Computed values

BaN [C2/m]
functional: r2SCAN+D3
maximum local magnetic moment: 0.24 μ_B
saturation magnetic polarisation J$_s$: 0.00 T
energy of the lowest non-ferromagnetic order relative to the ferromagnetic state: -53 meV per magnetic atom

Na$_2$ZrS$_3$ [Immm, #71]
functional: rev-vdW-DF2
theoretical smallest direct gap: 0.90 eV

Mn$_2$Co$_3$NiGe$_2$ [P-4m2, #115], transition: Curie
functional: PBE force theorem, Monte Carlo
magnetic ordering temperature T$_C$ (force theorem): 852 K

H in W containing 5 ppm of vacancies at 475 °C
functional: PBE with harmonic solubility and trapping
log10 of the effective Sieverts' constant in mol m⁻³ Pa^−0.5: -3.17